Calculated properties

| crystal | symmetry | method | remark | total spin moment per formula unit [μB] |
|---|---|---|---|---|
| olivine-type MgMnGeO4 | - | r2SCAN+U | - | 0.00 |
| hexagonal RaYbSi4N7 | P6_3mc, No. 186 | DFT-r2SCAN | - | 0.00 |
| orthorhombic scandium magnesium boride ScMg3B8 | Fmmm, No. 69 | DFT-r2SCAN | - | 0.00 |
| hexagonal niobium arsenide | P-6m2, No. 187 | r2SCAN+rVV10 | - | 0.00 |
| L12 titanium trialuminide | Pm-3m, No. 221 | DFT-r2SCAN | - | 0.00 |
| hexagonal calcium aluminum silicide Ca3Al4Si2 | P-62m, No. 189 | DFT-r2SCAN | - | 0.00 |
| trigonal sodium yttrium sulfide Na2YS2 | P-3m1, No. 164 | DFT-r2SCAN | - | 0.00 |
| triclinic scandium tin oxide Sc4Sn3O12 | P-1, No. 2 | DFT-HSE06 | - | 0.00 |
| quadruple perovskite SrCu3Ru4O12 | - | DFT-r2SCAN | - | 5.0 |
| CuFeSc2O6 | Cm | r2SCAN+U | - | 0.00 |
| trigonal MnICl | P-3m1, No. 164 | r2SCAN+U | the magnetic order is undecided | 0.00 |
| rhombohedral CaCd11Al12As12S12 | R3m, No. 160 | r2SCAN+rVV10 | - | 0.00 |
| hexagonal scandium beryllium aluminum germanide Sc3BeAl3Ge2 | P-62m, No. 189 | DFT-r2SCAN | - | 0.00 |
| Zr5Te4 | I4/m | r2SCAN+rVV10 | - | 0.00 |
| rhombohedral MnPbSTe | R3m, No. 160 | DFT-PBEsol | not the ground state | 4.98 |
| LaMnAl6 | P4/mmm | SCAN+rVV10 | another spin order may be lower | 2.95 |
| Fe2Pd5Ni2Si | P4/mmm | DFT-PBEsol | doubtful; another spin order may be lower | 8.62 |
| orthorhombic lithium strontium antimonide LiSrSb | Pnma, No. 62 | HSE06+D3 | - | 0.00 |
| cubic LiCeMgHg intermetallic | F-43m, No. 216 | DFT-r2SCAN | - | 0.00 |
| tetragonal GdNpRu2 intermetallic | P4/mmm, No. 123 | DFT-r2SCAN | - | 9.82 |
| tetragonal strontium hafnium nickel oxide Sr2HfNiO6 | P4/mmm, No. 123 | MS0 | - | 0.05 |
| Cs6Ga12Ge13Si4Sb5 | F-43m | r2SCAN+rVV10 | - | 0.00 |
| cubic Laves phase ZrFe2 | - | DFT-r2SCAN | - | 3.6 |
| MnFeNi6 | P4/mmm | PBE+rVV10L | - | 9.67 |